Task: estimate the r2SCAN+rVV10 with HSE06 band edges result for an Ag (100) [Fm-3m]/Sb2S3 (100) [Pnma] Schottky contact (remark: this method failed a lab check: a barrier's change between two metals on one substrate).
Answer: Φ_Bn 0.31 eV and Φ_Bp 1.47 eV

Q: What does r2SCAN with HSE06 band edges give for the Si self-interstitial (Si(i)) in α-calcium silicon nitride (under the most favorable growth conditions for the defect)?
A: The E_f(q = +4, E_F = E_VBM) is -2.99 eV, the E_f(q = +1, E_F = E_VBM) is 3.64 eV, the E_f(q = 0, E_F = E_VBM) is 5.54 eV and the E_f(q = -1, E_F = E_VBM) is 8.16 eV.

Q: What does r2SCAN with HSE06 band edges give for Y3Ge5 on Ge(111)?
A: The Φ_Bn is 0.142 eV and the Φ_Bp is 0.510 eV.

Task: estimate the DFT-HSE06 result for Ba2GeNSn (P21/m).
Answer: calculated band gap including spin-orbit coupling 0.00 eV